Computed values

- Ba₃Sr₃Sb₂N₂ (P6₃/mmc, hexagonal): r²SCAN+SOC valence split off energy 0.26 eV, valence spin splitting 0.00 meV, valence spin splitting coefficient α 0.00 eV Å, conduction spin splitting 0.00 meV, conduction spin splitting coefficient α 0.00 eV Å
- MgCdSe₂ (P3m1, trigonal): r²SCAN+SOC valence split off energy 0.37 eV, valence spin splitting 0.00 meV, conduction spin splitting 0.00 meV, conduction spin splitting coefficient α 0.19 eV Å
- CaSc2S4 (Fd-3m): r²SCAN+SOC valence split off energy 0.087 eV, valence spin splitting 0.00 meV, valence spin splitting coefficient α 0.00 eV Å, conduction spin splitting 0.00 meV, conduction spin splitting coefficient α 0.00 eV Å
- Mg₆Bi₂PN (Fm3̄m, cubic): r²SCAN+SOC valence split off energy 1.39 eV, valence spin splitting 0.00 meV, valence spin splitting coefficient α 0.00 eV Å, conduction spin splitting 0.00 meV, conduction spin splitting coefficient α 0.00 eV Å
- AgAuAl₂Te₄ (I4̄, tetragonal): r²SCAN+SOC valence split off energy 0.51 eV, valence spin splitting 24 meV, valence spin splitting coefficient α 0.41 eV Å, conduction spin splitting 0.00 meV, conduction spin splitting coefficient α 0.16 eV Å
- Na₃LaY₂Te₆ (C2/m, monoclinic): r²SCAN+SOC valence split off energy 0.86 eV, valence spin splitting 0.00 meV, valence spin splitting coefficient α 0.00 eV Å, conduction spin splitting 0.00 meV, conduction spin splitting coefficient α 0.00 eV Å
- Cd₃BeS₄ (I4̄2m, tetragonal): r²SCAN+SOC valence split off energy 0.059 eV, valence spin splitting 0.00 meV, conduction spin splitting 0.00 meV
- Ag₂InAlTe₄ (I4̄, tetragonal): r²SCAN+SOC valence split off energy 0.64 eV, valence spin splitting 6 meV, valence spin splitting coefficient α 0.29 eV Å, conduction spin splitting 0.00 meV, conduction spin splitting coefficient α 0.05 eV Å
- Sr3AsCl3 (Pm-3m): r²SCAN+SOC valence split off energy 0.19 eV, valence spin splitting 0.00 meV, valence spin splitting coefficient α 0.00 eV Å, conduction split off energy 0.00 eV, conduction spin splitting 0.00 meV
- CuAlGeTe₄ (I4̄, tetragonal): r²SCAN+SOC valence split off energy 0.62 eV, valence spin splitting 0.00 meV, valence spin splitting coefficient α 0.23 eV Å, conduction spin splitting 0.00 meV, conduction spin splitting coefficient α 0.12 eV Å
- Ca2ZnAsP (Cmc21): r²SCAN+SOC valence split off energy 0.15 eV, valence spin splitting 0.00 meV, valence spin splitting coefficient α 0.11 eV Å, conduction spin splitting 0.00 meV